Simulation summary

Within DFT-r2SCAN, LaCuMgSe3 (P2_1/m) is found to have a Δa/a0 in percent at a ΔV/V0 of 1% of 0.50, a per cent change in b-axis length for a unit-cell volume change of 1 per cent of 0.23 and a percentage lattice strain Δc/c at 1% volume dilatation of 0.23.
ScGe2 (Cmcm) (-1% (001) biaxial strain) was studied in DFT-HSE06, where its lowest zone-centre optic mode frequency (negative when imaginary) equals 89.36 1/cm.
SrMg30NiO32 (P4/mmm) was studied in DFT-HSE06, where its calculated band gap equals 5.56 eV.
Within DFT (LDA), PuIr3B2 (P6/mmm) is found to have a density of states within about 0.4 eV of the Fermi energy of 1.099 states/eV per atom, a spin polarisation in the vicinity of the Fermi level of 77.74 % and a largest single-site spin moment (m_max) of 5.099 Bohr magnetons.
Within DFT-r2SCAN, BaIn (Pmma) is found to have a reflectance at 450 nm of 56 %, a reflectance at 550 nm of 54 %, a reflectance at 633 nm of 51 % and a reflectance at 650 nm of 50 %.
HfTi5C6 (C2/m) was studied in DFT-r2SCAN, where its D_calc equals 6.42 g cm⁻³, its decomposition energy (negative if stable) equals 30 meV per atom, its cohesive energy equals 7.26 eV per atom and its DOS at EF equals 0.13 per eV per atom.
Within DFT-HSE06, a neutral Pb self-interstitial (Pb_i) in Pb2Se5 (P1) (periodic cell with 35 atoms) is found to have a largest host-atom relaxation distance of 1.097 Å.
Within WC, Co2MgAl (I4/mmm) is found to have a calculated band gap of 0.00 eV.